* Ta3VC4 in Pm-3m, partner: Zn(0001): DFT-r2SCAN work of adhesion to Zn(0001) by r2SCAN 1.02 J/m², wetting ratio with Zn(0001) by r2SCAN 1.308